When rhombohedral CsTmS₂ in R3̄m is calculated with r2SCAN+rVV10 and r2SCAN, the mean energy of the longitudinal polar phonons is 33 meV. We ran r2SCAN+rVV10 on In7P5Te3 in R3m and found that its D_calc is 5.20 g/cm³, its energy relative to competing phases is 33 meV per atom and its cohesive energy per atom is 3.25 eV atom⁻¹.